Simulation summary

Formula, Space group, Theory, E_form [eV/atom], lab value
Cs3RbAu4, Pmmm, r2SCAN, -0.3, -
Cs3La3S3Te2Se, Cm, PBEsol+D3(BJ), -1.8, -
Sn3NO4F3, R3, vdW-DF2, -1.5, -
SrAgIn2, R-3m, r2SCAN, -0.4, -
Pd6AuBi3, C2/m, r2SCAN, -0.2, -
Rb2ZrTeS2, Cmcm, r2SCAN+rVV10, -1.6, -
GeSb2O5, Cmc21, r2SCANh, -1.5, -
BaAuAl, P213, r2SCAN, -0.7, -
Ni2Pt, C2/m, r2SCAN, -0.1, -
RbPa(BO3)2, C2/c, r2SCAN, -3.0, -
Cs3NbO4, Imm2, HSE06, -2.2, -
Ba2OS, Pmn21, r2SCAN+rVV10, -2.6, -
Sc4TiN5, I4/m, PBEsol, -2.0, -
NbPdS3, Pm, r2SCAN+rVV10, -0.9, -
V2C, Pbcn, r2SCAN, -0.6, "V2C (phase not stated): formation enthalpy -147.5 kJ/mol, or -0.5096 eV/atom (298 K)"
Li2Ba2PuO6, R-3m, r2SCAN+U, -2.7, -